At the SevenNet-l3i5 (machine-learned potential) level, ordered Mg<sub>0.2</sub>Hg<sub>0.8</sub>O (I4/m) shows a unit cell volume of 289.4 Å³ and a number of atoms in the cell of 20.